Calculated properties

* CoInF5 [C2/c, no. 15]: r2SCAN+U heat capacity at 50 K and constant volume 34.3 J/(mol K), heat capacity at 100 K and constant volume 79.8 J/(mol K), heat capacity at 200 K and constant volume 128.8 J/(mol K), heat capacity at 298 K and constant volume 149.1 J/(mol K), heat capacity at 600 K and constant volume 167.3 J/(mol K), heat capacity at 1000 K and constant volume 172.2 J/(mol K)
* Ca2ScGaO [P4/mmm, no. 123]: r2SCAN energy above the convex hull 81 meV atom⁻¹, cohesive energy per atom 4.28 eV/atom, DOS at the Fermi level 0.15 per eV per atom, γ_band 1.75 mJ/(mol K²), D_calc 3.57 g/cm3
* La2MnGaO6 [P21/c, no. 14]: r2SCAN+U heat capacity at 50 K and constant volume 33 J/(mol K), heat capacity at 100 K and constant volume 89 J/(mol K), heat capacity at 200 K and constant volume 166 J/(mol K), heat capacity at 298 K and constant volume 202 J/(mol K), heat capacity at 600 K and constant volume 235 J/(mol K), heat capacity at 1000 K and constant volume 244 J/(mol K)
* Ag3ReBr2Cl6 [C2/m, no. 12]: r2SCAN+rVV10 energy above the convex hull 0.0 meV atom⁻¹, cohesive energy per atom 3.06 eV/atom, DOS at the Fermi level 0.32 per eV per atom, γ_band 9.0 mJ/(mol K²), D_calc 5.06 g/cm3, SOC-corrected formation energy -0.692 eV/atom
* KCdSb [P4/nmm, no. 129]: r2SCAN+rVV10 vibrational contribution to the entropy at 50 K 25.5 J/(mol K), vibrational contribution to the entropy at 100 K 62.4 J/(mol K), vibrational contribution to the entropy at 200 K 109.8 J/(mol K), vibrational contribution to the entropy at 298 K 138.6 J/(mol K), vibrational contribution to the entropy at 600 K 190.5 J/(mol K), vibrational contribution to the entropy at 1000 K 228.6 J/(mol K)
* Ca3Ni7C2 [R-3m, no. 166]: r2SCAN energy above the convex hull 23 meV atom⁻¹, cohesive energy per atom 4.65 eV/atom, DOS at the Fermi level 0.31 per eV per atom, γ_band 8.8 mJ/(mol K²), D_calc 5.89 g/cm3
* ScNb2Mo [Immm, no. 71]: PBEsol+DMFT Sommerfeld coefficient 15.080 mJ/(mol K²)
* TlPd3O4 [Fm-3m]: r2SCAN heat capacity at 50 K and constant volume 37.6 J/(mol K), heat capacity at 100 K and constant volume 73.6 J/(mol K), heat capacity at 200 K and constant volume 124.0 J/(mol K), heat capacity at 298 K and constant volume 154.4 J/(mol K), heat capacity at 600 K and constant volume 185.6 J/(mol K), heat capacity at 1000 K and constant volume 194.4 J/(mol K)
* CaNi2B2 [C2/c, no. 15]: r2SCAN energy above the convex hull 0.0 meV atom⁻¹, cohesive energy per atom 5.17 eV/atom, DOS at the Fermi level 0.21 per eV per atom, γ_band 2.45 mJ/(mol K²), D_calc 4.91 g/cm3
* MgNbCo2 [P4/mmm, no. 123], (110)-oriented surface, 4.3 Å thick: PBEsol+DMFT Sommerfeld coefficient 14.120 mJ/(mol K²)
* HoMoC2 [Pnma]: r2SCAN energy above the convex hull 21 meV atom⁻¹, DOS at the Fermi level 0.34 per eV per atom, γ_band 3.20 mJ/(mol K²), D_calc 9.23 g/cm3
* TiMo3 [Fm-3m, no. 225]: PBEsol lowest Γ-point phonon frequency excluding acoustic modes (imaginary reported as negative) 208.9 cm⁻¹, mean coefficient of linear thermal expansion at T = 300 K 5.869 ppm/K, macroscopic Grüneisen parameter at 300 K 1.639, heat capacity C_p at 300 K 94.60 J/(mol K), S_298.15 111.36 J/(mol K)
* ordered Ta2.2Nb0.8B4 [Immm, no. 71]: r2SCAN energy above the convex hull 0.0 meV atom⁻¹, cohesive energy per atom 7.61 eV/atom, DOS at the Fermi level 0.25 per eV per atom, γ_band 4.20 mJ/(mol K²), D_calc 11.82 g/cm3, SOC-corrected formation energy -0.841 eV/atom
* Mg2RhCu3 [R-3m, no. 166]: r2SCAN energy above the convex hull 14 meV atom⁻¹, cohesive energy per atom 3.64 eV/atom, DOS at the Fermi level 0.41 per eV per atom, γ_band 5.76 mJ/(mol K²), D_calc 6.56 g/cm3
* a-Al0.32La0.31Si0.25Zr0.12O1.69: r2SCAN+rVV10 (remark: a learned potential made the glass) S_vib(300 K) 2.19 k_B per atom, ZPE 79.7 meV atom⁻¹
* orthorhombic CsPbCl3 [Pnma]: r2SCAN+rVV10 vibrational contribution to the entropy at 50 K 63.0 J/(mol K), vibrational contribution to the entropy at 100 K 127.0 J/(mol K), vibrational contribution to the entropy at 200 K 205.5 J/(mol K), vibrational contribution to the entropy at 298 K 254.0 J/(mol K), vibrational contribution to the entropy at 600 K 340.0 J/(mol K), vibrational contribution to the entropy at 1000 K 403.5 J/(mol K)
* GeSiC2 [R3m]: PBEsol lowest Γ-point phonon frequency excluding acoustic modes (imaginary reported as negative) 202.3 cm⁻¹, mean coefficient of linear thermal expansion at T = 300 K 2.978 ppm/K, CTE perpendicular to c at 300 K 2.984 ppm/K, α_c at 300 K 2.967 ppm/K, macroscopic Grüneisen parameter at 300 K 0.806, heat capacity C_p at 300 K 60.48 J/(mol K)
* Ce3Th2PaN6 [C2/m, no. 12]: r2SCAN energy above the convex hull 5 meV atom⁻¹, cohesive energy per atom 6.66 eV/atom, DOS at the Fermi level 0.56 per eV per atom, γ_band 15.8 mJ/(mol K²), D_calc 9.95 g/cm3, SOC-corrected formation energy -1.758 eV/atom
* ZrRu3Ga2 [P-3m1, no. 164]: r2SCAN energy above the convex hull 0.0 meV atom⁻¹, cohesive energy per atom 5.59 eV/atom, DOS at the Fermi level 0.59 per eV per atom, γ_band 8.40 mJ/(mol K²), D_calc 10.05 g/cm3
* MgIn2TiO6 [R3, no. 146]: r2SCAN heat capacity at 50 K and constant volume 23 J/(mol K), heat capacity at 100 K and constant volume 69 J/(mol K), heat capacity at 200 K and constant volume 149 J/(mol K), heat capacity at 298 K and constant volume 191 J/(mol K), heat capacity at 600 K and constant volume 232 J/(mol K), heat capacity at 1000 K and constant volume 243 J/(mol K)
* MgLu3N [Pm-3m, no. 221]: PBEsol lowest Γ-point phonon frequency excluding acoustic modes (imaginary reported as negative) 87.73 cm⁻¹, mean coefficient of linear thermal expansion at T = 300 K 8.938 ppm/K, macroscopic Grüneisen parameter at 300 K 1.194, heat capacity C_p at 300 K 119.05 J/(mol K), S_298.15 177.55 J/(mol K)
* TiW2N3 [Cm, no. 8]: PBEsol+DMFT Sommerfeld coefficient 4.806 mJ/(mol K²)
* RuPd2In3 [P4/mmm]: r2SCAN energy above the convex hull 71 meV atom⁻¹, cohesive energy per atom 4.01 eV/atom, DOS at the Fermi level 0.34 per eV per atom, γ_band 4.80 mJ/(mol K²), D_calc 10.67 g/cm3
* CaCo2SbN [Cmcm, no. 63]: r2SCAN energy above the convex hull 36 meV atom⁻¹, cohesive energy per atom 4.20 eV/atom, DOS at the Fermi level 0.23 per eV per atom, γ_band 2.75 mJ/(mol K²), D_calc 6.26 g/cm3, SOC-corrected formation energy -0.427 eV/atom